a learned potential, on a structure that the potential relaxed and DFT didn't run on Ca-Ni compound Ca3Ni4 [P-6m2] finished: equilibrium volume V_0 from ML force field relaxation only (no DFT relaxation) = 20.53 Å^3/atom, formation energy from a machine-learning potential on its own relaxed structure without DFT relaxation = -0.039 eV/atom, MLIP energy above competing phases (MLIP-relaxed structure, no DFT relaxation) = 85 meV per atom
a learned potential, on a structure that the potential relaxed and DFT didn't run on tungsten palladium nitride (W2PdN) [P63/mmc] finished: equilibrium volume V_0 from ML force field relaxation only (no DFT relaxation) = 12.65 Å^3/atom, formation energy from a machine-learning potential on its own relaxed structure without DFT relaxation = -0.057 eV/atom, MLIP energy above competing phases (MLIP-relaxed structure, no DFT relaxation) = 151 meV per atom